ZrTi2S3Se3 (space group P3m1) / rMS-RPBEl / D(E) averaged from about 0.2 eV below to about 0.2 eV above EF 0.143 states/eV per atom
MgSc2Al (space group Fm-3m), on the lattice of MgY2Al / DFT-PBEsol / D(E) averaged from about 0.2 eV below to about 0.2 eV above EF 0.811 states/eV per atom / average electron speed at the Fermi level 2.966 10⁵ m/s / orientationally averaged unscreened plasma frequency 3.035 eV / bulk resistivity × MFP, directional mean 18.14 10⁻¹⁶ Ω m²